Simulation summary

Calculations on In3GaAs4 (space group Amm2) with HSE06 hybrid DFT yield a unit cell volume of 456.8 Å³, a number of formula units Z of 2 and a volume per atom of 28.55 Å³.
Calculations on SrCa3O4 (space group Pm-3m) with r2SCAN0 yield a unit cell volume of 116.5 Å³ and a number of atoms in the cell of 8.